Calculated properties

| Crystal | Space group | Functional | Result |
|---|---|---|---|
| Mo8NbW2 | No. 12 | PBEsol | unit-cell volume 342.4 Å³; number of formula units Z 2; volume per atom 15.56 Å³ |
| CdHgTe2 | No. 156 | Stillinger-Weber (force field) | cell volume V 135.4 Å³; number of formula units Z 1; volume per atom 33.84 Å³ |
| CoN2Sn | No. 156 | BLYP | unit-cell volume 55.52 Å³; number of atoms in the cell 4; volume per atom 13.88 Å³ |
| CaLaO6Ti2 | No. 155 | PBEsol | cell volume (hexagonal axes) 346.9 Å³; number of formula units Z 3; volume per atom 11.56 Å³ |
| Ta8Cu | I4/mmm | r2SCAN | cell volume V 313.4 Å³; number of atoms in the cell 18 |
| MoO8TiY2 | No. 82 | PBEsol | unit cell volume (Z = 2) 286.0 Å³ |
| MgO2Zn | No. 26 | PBEsol | unit-cell volume (8 atoms) 94.84 Å³ |
| Pd5Rh | No. 123 | r2SCAN | unit cell volume 89.04 Å³; number of atoms in the cell 6 |